Computed values

| compound | symmetry | functional | result |
|---|---|---|---|
| Nb3AuGa | P213 | DFT (r2SCAN) | niobium 4d occupation number per atom 4.3; occupied Nb 4d band centre relative to EF -1.93 eV; gold 5d occupation number per atom 9.4; occupied Au 5d band centre relative to EF -5.93 eV; gallium 4s occupation number per atom 1.1; occupied Ga 4s band centre relative to EF -7.56 eV |
| Y2Ag3Zn | Pmm2 | DFT (r2SCAN) | yttrium 4d occupation number per atom 2.2; occupied Y 4d band centre relative to EF -2.03 eV; silver 4d occupation number per atom 9.8; occupied Ag 4d band centre relative to EF -5.17 eV; zinc 3d occupation number per atom 10; occupied Zn 3d band centre relative to EF -7.32 eV |
| Sr3Ga3Ge2 | Cmcm | DFT (r2SCAN) | gallium 4s occupation number per atom 1.3; occupied Ga 4s band centre relative to EF -6.72 eV; gallium 4p occupation number per atom 2.6; occupied Ga 4p band centre relative to EF -2.69 eV; germanium 4s occupation number per atom 1.4; occupied Ge 4s band centre relative to EF -8.93 eV |
| C5H4ClNO | Fdd2 | r2SCAN+rVV10 | carbon 2p occupation number per atom 2.7; occupied C 2p band centre relative to the VBM -5.09 eV; hydrogen 1s occupation number per atom 0.6; occupied H 1s band centre relative to the VBM -6.21 eV; oxygen 2p occupation number per atom 4.7; occupied O 2p band centre relative to the VBM -4.55 eV |
| CaLaH5 | I41md | DFT (r2SCAN) | lanthanum 5d occupation number per atom 2.0; occupied La 5d band centre relative to the VBM -2.27 eV; lanthanum 4f occupation number per atom 0.2; occupied La 4f band centre relative to the VBM -1.20 eV; hydrogen 1s occupation number per atom 1.3; occupied H 1s band centre relative to the VBM -2.19 eV |
| TaAs | P-6m2 | DFT (r2SCAN) | tantalum 5d occupation number per atom 4.1; occupied Ta 5d band centre relative to EF -2.82 eV; arsenic 4s occupation number per atom 1.5; occupied As 4s band centre relative to EF -11.99 eV; arsenic 4p occupation number per atom 3.6; occupied As 4p band centre relative to EF -4.12 eV |
| Ag2ZnGa | Imm2 | DFT (r2SCAN) | gallium 4p occupation number per atom 2.7; occupied Ga 4p band centre relative to EF -3.78 eV |
| Mn13FeSi2O22 | P-3m1 | r2SCAN+U | oxygen 2p occupation number per atom 5.2; occupied O 2p band centre relative to EF -4.67 eV |
| BaMg3Pb2 | C2/m | DFT (r2SCAN) | barium 5p occupation number per atom 6.0; occupied Ba 5p band centre relative to EF -14.45 eV; lead 6s occupation number per atom 1.8; occupied Pb 6s band centre relative to EF -8.92 eV; lead 6p occupation number per atom 4.2; occupied Pb 6p band centre relative to EF -2.16 eV |
| BiWO2 | R-3m | r2SCAN+U | bismuth 6s occupation number per atom 1.9; occupied Bi 6s band centre relative to EF -10.94 eV; bismuth 6p occupation number per atom 2.4; occupied Bi 6p band centre relative to EF -3.52 eV; tungsten 5d occupation number per atom 3.9; occupied W 5d band centre relative to EF -3.41 eV |
| KReOBr4 | C2/m | r2SCAN+rVV10 | bromine 4p occupation number per atom 5.3; occupied Br 4p band centre relative to EF -2.87 eV |
| RhIrGa2 | P4/mmm | DFT (r2SCAN) | gallium 4p occupation number per atom 2.1; occupied Ga 4p band centre relative to EF -5.35 eV |
| HfZr2NbZn8 | R3m | DFT (r2SCAN) | hafnium 5d occupation number per atom 3.6; occupied Hf 5d band centre relative to EF -1.64 eV; zirconium 4d occupation number per atom 3.6; occupied Zr 4d band centre relative to EF -1.67 eV; niobium 4d occupation number per atom 4.8; occupied Nb 4d band centre relative to EF -1.42 eV |
| Ca2Pd6Ge | R-3m | DFT (r2SCAN) | palladium 4d occupation number per atom 9.5; occupied Pd 4d band centre relative to EF -2.74 eV; germanium 4s occupation number per atom 1.4; occupied Ge 4s band centre relative to EF -9.44 eV; germanium 4p occupation number per atom 2.9; occupied Ge 4p band centre relative to EF -3.74 eV |
| V12Pt3As | Pmmm | DFT (r2SCAN) | vanadium 3d occupation number per atom 4.0; occupied V 3d band centre relative to EF -1.86 eV; platinum 5d occupation number per atom 8.7; occupied Pt 5d band centre relative to EF -4.96 eV; arsenic 4s occupation number per atom 1.5; occupied As 4s band centre relative to EF -12.77 eV |
| In2Ga8Al | P4/mmm | DFT (r2SCAN) | gallium 4p occupation number per atom 1.9; occupied Ga 4p band centre relative to EF -3.85 eV; aluminum 3p occupation number per atom 2.0; occupied Al 3p band centre relative to EF -4.29 eV |
| Sr8As5Cl | I-4 | r2SCAN+rVV10 | arsenic 4s occupation number per atom 1.8; occupied As 4s band centre relative to the VBM -9.19 eV; arsenic 4p occupation number per atom 5.0; occupied As 4p band centre relative to the VBM -1.14 eV; chlorine 3p occupation number per atom 5.7; occupied Cl 3p band centre relative to the VBM -5.52 eV |
| Ca2PdIn8 | P4/mmm | DFT (r2SCAN) | palladium 4d occupation number per atom 9.3; occupied Pd 4d band centre relative to EF -3.61 eV; indium 5s occupation number per atom 1.2; occupied In 5s band centre relative to EF -5.35 eV; indium 5p occupation number per atom 2.1; occupied In 5p band centre relative to EF -2.97 eV |
| Sr8PdCu2 | C2/m | r2SCAN+rVV10 | palladium 4d occupation number per atom 9.7; occupied Pd 4d band centre relative to EF -3.19 eV; copper 3d occupation number per atom 9.9; occupied Cu 3d band centre relative to EF -2.93 eV |
| Li3CeSb2 | P-3m1 | DFT (r2SCAN) | cerium 5d occupation number per atom 1.9; cerium 4f occupation number per atom 1.2; occupied Ce 4f band centre relative to the VBM -0.09 eV; antimony 5s occupation number per atom 1.6; occupied Sb 5s band centre relative to the VBM -8.74 eV; antimony 5p occupation number per atom 4.3 |
| Ba2AlAsSe5 | Pnma | r2SCAN+rVV10 | barium 5p occupation number per atom 6.0; occupied Ba 5p band centre relative to the VBM -12.12 eV; aluminum 3p occupation number per atom 1.8; arsenic 4s occupation number per atom 1.8; occupied As 4s band centre relative to the VBM -9.82 eV; arsenic 4p occupation number per atom 2.8 |
| C8H10K4O13 | C2 | r2SCAN+rVV10 | oxygen 2p occupation number per atom 4.8; occupied O 2p band centre relative to the VBM -3.12 eV |
| LiSn3I8 | R-3m | r2SCAN+rVV10 | tin 5s occupation number per atom 1.9; occupied Sn 5s band centre relative to EF -5.69 eV; tin 5p occupation number per atom 1.8; iodine 5p occupation number per atom 5.2; occupied I 5p band centre relative to EF -2.23 eV |
| C6H6CdN4O4 | P-1 | r2SCAN+rVV10 | cadmium 4d occupation number per atom 9.9; occupied Cd 4d band centre relative to the VBM -6.37 eV; carbon 2p occupation number per atom 2.7; occupied C 2p band centre relative to the VBM -5.45 eV; oxygen 2p occupation number per atom 4.8; occupied O 2p band centre relative to the VBM -3.49 eV |
| TiNb3In2C2 | P3m1 | DFT (r2SCAN) | indium 5p occupation number per atom 2.2; occupied In 5p band centre relative to EF -3.26 eV; carbon 2p occupation number per atom 3.2; occupied C 2p band centre relative to EF -4.45 eV |
| Pd12Cu3Ag | P4/mmm | DFT (r2SCAN) | palladium 4d occupation number per atom 9.3; occupied Pd 4d band centre relative to EF -2.57 eV; copper 3d occupation number per atom 9.8; occupied Cu 3d band centre relative to EF -2.02 eV; silver 4d occupation number per atom 9.8; occupied Ag 4d band centre relative to EF -4.33 eV |
| K3NaAm2O6 | C2/c | DFT (r2SCAN) | oxygen 2p occupation number per atom 4.9; occupied O 2p band centre relative to the VBM -3.02 eV |
| La3SnN2 | Pmmn | r2SCAN+rVV10 | lanthanum 5d occupation number per atom 1.7; occupied La 5d band centre relative to EF -2.06 eV; lanthanum 4f occupation number per atom 0.2; occupied La 4f band centre relative to EF -1.44 eV; tin 5s occupation number per atom 1.5; occupied Sn 5s band centre relative to EF -6.36 eV |
| La3Pd3Au2 | P-62m | DFT (r2SCAN) | lanthanum 5d occupation number per atom 2.1; occupied La 5d band centre relative to EF -2.61 eV; lanthanum 4f occupation number per atom 0.2; occupied La 4f band centre relative to EF -2.53 eV; palladium 4d occupation number per atom 9.3; occupied Pd 4d band centre relative to EF -3.07 eV |
| Ce4O4Se3 | Amm2 | DFT (r2SCAN) | selenium 4p occupation number per atom 4.4; occupied Se 4p band centre relative to EF -3.68 eV |
| LiIn3Cl6 | Fm-3m | r2SCAN+rVV10 | indium 5s occupation number per atom 1.6; occupied In 5s band centre relative to the VBM -2.13 eV; indium 5p occupation number per atom 0.9; chlorine 3p occupation number per atom 5.5; occupied Cl 3p band centre relative to the VBM -2.07 eV |
| TiPtZn | P63/mmc | DFT (r2SCAN) | titanium 3d occupation number per atom 3.0; occupied Ti 3d band centre relative to EF -1.89 eV; platinum 5d occupation number per atom 9.1; occupied Pt 5d band centre relative to EF -3.73 eV; zinc 3d occupation number per atom 9.9; occupied Zn 3d band centre relative to EF -7.42 eV |